Formula & Space group & Method & Cell volume V [Å³] & Number of formula units Z \\
\hline
MoIr$_2$Al & P4/mmm & DFT (LDA) & 54.89 & 1 \\